Calculated properties

Ca1 Sc4 Tb3 Te8 in R3̄m, no. 166; r2SCAN; conventional cell volume (hexagonal axes, Z = 3): 1326 Å³; volume per atom: 27.62 Å³
As2 K1 Na1 Pt1 in P1̄, no. 2; r2SCAN; unit-cell volume (10 atoms): 218.2 Å³
Mo1 P2 Zr1 in P6̄m2, no. 187; PBEsol; cell volume V: 63.54 Å³; number of atoms in the cell: 4
Sc1 Zr3 in P6̄m2, no. 187; r2SCAN+SOC; unit cell volume: 94.86 Å³; number of formula units Z: 1; volume per atom: 23.71 Å³
K2UTe3O12 in R-3m; r2SCAN; volume of the unit cell (hexagonal axes): 880.7 Å³; number of formula units Z: 3
CdMg3Se2Te2 in Pm; PET-OMAD-S (machine-learned potential); unit-cell volume: 240.1 Å³; number of atoms in the cell: 8
ZrTiNi2Si2 in Amm2; SevenNet-l3i5 (machine-learned potential) (remark: doubtful: it relaxed to a cell whose proportions differ from the given one's by over 8%); unit cell volume: 175.8 Å³; number of formula units Z: 2; volume per atom: 14.65 Å³
Tm15H4O15F11 in P3m1; r2SCAN; cell volume: 550.8 Å³; number of formula units Z: 1; volume per atom: 12.24 Å³